Computed values

When triclinic CrH16C8O2Br2 (P-1, #2) is calculated with r²SCAN+rVV10, the net moment is 0.0 μB per atom. We ran r²SCAN on orthorhombic CsTaWO6 (Ima2, #46) and found that its net moment is 0.0 μB per atom. We ran r²SCAN+rVV10 on tetragonal LaRuGe (P4/nmm, #129) and found that its net moment is 0.0 μB per atom. When Ba2CrSbO6 (Fm-3m) is calculated with r²SCAN+U, the net moment is 0.0 μB per atom. We ran r²SCAN+D4 on Ta2AsS10 (P21212) and found that its net moment is 0.0 μB per atom. When rhombohedral LiSc2VB4N2 (R-3m, #166) is calculated with r²SCAN, the net moment is 0.0 μB per atom. We ran r²SCAN+D4 on cubic Laves phase ZrCo2 and found that its net moment is 0.7 μB per atom. We ran r²SCAN on NiRh4Pt5 (Pmmm) and found that its net moment is 0.0 μB per atom. We ran r²SCAN+U on K3CeV2O8 (P-3m1) and found that its net moment is 0.1 μB per atom. When tetragonal TaIr5 (P4/mmm, #123) is calculated with r²SCAN+rVV10, the net moment is 0.0 μB per atom. We ran r²SCAN on Cu3B7O13I boracite and found that its net moment is 0.0 μB per atom. When the (0 0 1) surface of orthorhombic GdPd2Si (Pnma, #62) (8.3 Å thin film) is calculated with r²SCAN, the net moment is 1.8 μB per atom. We ran GGA-PBEsol on YTiAu2Ge2 (P3m1) (on the lattice of YScAu2Ge2) and found that its net moment is 0.2 μB per atom. We ran r²SCAN on cubic Y4O (Pm-3m, #221) and found that its net moment is 0.0 μB per atom. When tetragonal AuNpN (P4/nmm, #129) is calculated with r²SCAN, the net moment is 1.0 μB per atom. We ran rVV10 on a nanosheet of orthorhombic InCrS3 (Cmc21, #36) (1-layer slab) and found that its net moment is 0.6 μB per atom.